MgYPt₄Al₂ in R3̄m, no. 166 / DFT (PBEsol) / unit cell volume (hexagonal axes): 399.9 Å³ / number of atoms in the cell: 24
ZrMoTe4 in P-6m2 / rVV10 / unit cell volume: 174.6 Å³ / number of atoms in the cell: 6 / volume per atom: 29.11 Å³